Computed values

PBE0 predicts that smithsonite (ZnCO3) (R-3c) has a total spin moment of 0.00 μB per formula unit. TASK gives BaSrZrMnO6 (F-43m) (remark: not the ground state) a total spin moment of 3.00 μB per formula unit.